Computed values

Ba4P3 (Pbam) | r2SCAN+rVV10 | volume of the unit cell: 1874 Å³ | number of formula units Z: 8
TiF2 (Fm-3m) | PBEsol | conventional cell volume (12 atoms): 132.3 Å³
ZnLi2Cu2Au4 (C2/m) | PBEsol | unit cell volume (Z = 2): 260.5 Å³
Ti4Ge2SnPb (P2/m) | PBEsol | volume of the unit cell: 152.1 Å³ | number of formula units Z: 1
Cu5CaAs4 (P-3m1) | r²SCAN | conventional cell volume: 173.5 Å³ | number of formula units Z: 1
CaMg9Au2 (I41/amd) | r²SCAN | volume of the conventional unit cell (Z = 4): 1069 Å³
AlHfFe2 (P4/mmm) | r²SCAN | unit cell volume: 57.40 Å³ | number of formula units Z: 1
Rb3Ac2Ta3O12 (R3m) | r²SCAN | unit cell volume (hexagonal axes): 937.2 Å³ | number of atoms in the cell: 60 | volume per atom: 15.62 Å³
SnIn2GeTe6 (P31m) | LDA | cell volume: 315.8 Å³ | number of formula units Z: 1
PtBaSi3 (I4mm) | HSE12s | conventional cell volume: 194.0 Å³ | number of formula units Z: 2
PbAu3Sr2 (R-3m) | r2SCAN+rVV10 | unit cell volume (hexagonal axes): 440.2 Å³ | number of formula units Z: 3 | volume per atom: 24.45 Å³
SnInCuTeSe3 (P1) | PBEsol | cell volume V: 190.1 Å³ | number of formula units Z: 1 | volume per atom: 27.16 Å³